Formula  Symmetry  System  Functional  Remark  Result
β-In0.5Al1.5O3/β-Ga2O3 heterojunction, (010) orientation, at the in-plane lattice constant of β-AlGaO3  -  -  a dielectric-dependent hybrid+SOC  this method failed a lab check: barrier for holes  barrier height for holes going from β-In0.5Al1.5O3 to β-Ga2O3 -0.229 eV
GaMo4C2As  P-6m2  -  DFT-PBEsol  -  mean atomic volume 13.1 Å^3/atom
SrSbAs  P21/m  -  r²SCAN+rVV10  -  formation energy per atom -0.89 eV atom⁻¹
Al3Cu2La  P6/mmm  -  DFT-HSE06  -  average DOS within approximately ±0.2 eV of the Fermi level 0.258 states/eV per atom; arithmetic mean of the Voigt and Reuss shear moduli 60.73 GPa; modulus of elasticity (Hill average) 149.2 GPa; elastic tensor component C11 157.2 GPa; elastic tensor component C12 54.45 GPa; elastic tensor component C13 57.43 GPa
Sn4NiMg  I4/mcm  -  DFT-r2SCAN  -  absolute value of eQV_zz/h at the nickel nucleus 9.45 MHz; highest zero-field quadrupole resonance frequency of the Ni nuclei 4.73 MHz; principal EFG component V_zz at the Sn site -4.35 ×10²¹ V/m²; (V_xx − V_yy)/V_zz at the Sn site 0.59
Al2MnCoBa2F14  C2/c  -  r²SCAN+U  -  elastic modulus c46 -5.2 GPa
Ir6NbTi5  Immm  193Ir Mössbauer spectrum  DFT-r2SCAN  -  mean isomer shift δ with respect to metallic iridium 1.23 mm/s
Ti2CrTe4  C2/m  -  DFT-r2SCAN  -  formation energy per atom -0.74 eV atom⁻¹
YCr4Cm3O12  Pm  -  r²SCAN+U shifted to the HSE06 gap  -  E_onset (direct absorption, α = 1/μm) 4.55 eV; calculated absorption threshold measured from the band-gap energy 0.24 eV; E_onset (direct absorption, α = 10/μm) 5.08 eV; direct optical absorption coefficient α at λ = 589 nm 0.00 per μm; maximum theoretical PV efficiency for a 0.5-micrometer-thick absorber (direct absorption only) 0.0 %
TlNpVCl6  P-31c  -  r²SCAN+U+rVV10 shifted to the HSE06 gap  -  refractive index n (λ → ∞) 1.78; electronic dielectric constant 3.16; real part of the complex refractive index at 589 nm 1.81; birefringence Δn at long wavelengths 0.041; birefringence at a wavelength of 589 nm 0.048; ν_d 35
a-SiPCaOx (Si:P:Ca = 70:21:9)  -  -  r²SCAN with HSE06's shift  a learned potential made the glass  calculated E_Tauc 7.448 eV; RI at 633 nm 1.498
Ti8ON7  Fm-3m  at a temperature of 300 K  DFT-r2SCAN  -  wavenumber below which vibrational modes carry 50% of the heat current 133 cm-1; wavenumber below which vibrational modes carry 90% of the heat current 203 cm-1